According to a search for hops corrected in HSE06 (with a learned potential, which alone relaxed some or all structures), Na2Ca3Si3O10 [C2/c] has a copper interstitial migration energy along the most favorable pathway (HSE06) of 0.946 eV.